Computed values

At the r2SCAN+rVV10 level, BaSiO3(001) on top of BAs(110) shows an ideal work of separation (W_sep) of 0.68 J m-2, a closest atomic contact across the interface of 1.44 Å and an interfacial dipole of -2.14 eV.

According to r2SCAN+rVV10, Ir(111) on top of Hf(0001) has an ideal work of separation (W_sep) of 6.26 J m-2, a closest atomic contact across the interface of 2.53 Å and a Φ(film) − Φ(substrate) of 0.97 eV.